DFT results

compound & symmetry & method & effective mass of electrons [m_e] \\
\hline
Y$_{2}$CuO$_{4}$ & I4/mmm & DFT-r2SCAN & 0.87 \\
Rb3Mn2PdCl9 & P-3m1 & r2SCAN+U+rVV10 & 0.83 \\
CuZnHgBS$_{4}$ & I-4 & DFT (LDA) & 0.17 \\
Li$_{8}$CoO$_{6}$ & P6$_{3}$cm & r2SCAN+U & 41.00 \\
K2LiCuH4 & Fddd & DFT-r2SCAN & 0.49 \\
KUO3I & P21/m & DFT-r2SCAN & 24.00 \\
CsTlMn$_{2}$Cl$_{6}$ & C2/c & r2SCAN+U+rVV10 & 3.20 \\
Li$_{4}$PtGeO$_{6}$ & C2 & DFT-r2SCAN & 3.70 \\